Simulation summary

zinc-blende BeTe (110)/cubic La₂Hf₂O₇ (110) interface
functional: r2SCAN+rVV10
interfacial work of separation: 0.970 J/m2
minimum distance across the interface d_min: 1.53 Å
potential step due to the interface dipole: 1.75 eV